HSE06 + spin-orbit coupling run on SrGeSe₂ (space group Pmc2₁), mobile electrons finished: Seebeck coefficient at 900 K (doping 1e+18 per cm³) = -503 μV/K, Seebeck coefficient at 900 K (doping 1e+19 per cm³) = -311 μV/K, Seebeck coefficient at 900 K (doping 1e+20 per cm³) = -139 μV/K